DFT results

1. LiNiO2 (space group C2/m): r²SCAN+U site-averaged Ni spin moment (incl. induced contributions) 1 μB
2. Cu2RuO5 (space group C2/m): r2SCAN site-averaged Ru spin moment (incl. induced contributions) 1.43 μB